DFT results

* Au2InSi3 (P-4m2): DFT (LDA) volume per atom 19.2 Å3/atom
* CuMg2F8 (C2/m): DFT-r2SCAN highest spin magnetic moment among all atomic sites 0.585 μ_B
* Y4N2S3 (Pnnm), Mg at the Y position, 4g site at (0.21, 0.44, 0): DD-RSH-CAM (remark: further charges may be stable) charge-state transition level (−1/+2) referenced to the VBM 1.35 eV, charge-state transition level (−1/+2) under the CBM 1.19 eV
* Ca5Sr2Ba2 (C2/m): DFT-r2SCAN cohesive energy Ec 1.95 eV/atom, D_calc 2.35 g/cm3
* VNiP (Pnma): DFT-r2SCAN second-order elastic constant C11 309 GPa, second-order elastic constant C12 116 GPa, second-order elastic constant C13 111 GPa, second-order elastic constant C22 266 GPa, second-order elastic constant C23 131 GPa, second-order elastic constant C33 345 GPa
* InPd2Pt (P4/mmm): DFT-r2SCAN volume per atom 16.1 Å3/atom
* Al2GaIn2BAs6 (P1), Cm ordering, 50% unlike pairs: PET-OMAD-S+D3(BJ) (machine-learned potential) volume per atom 22.0 Å3/atom
* Zn3Mg6Sr (P21/m): DFT-r2SCAN Fermi-level DOS projected onto Sr 4d orbitals (per eV per Sr atom) 0.92, Fermi-level DOS projected onto Zn 3d orbitals (per eV per Zn atom) 0.005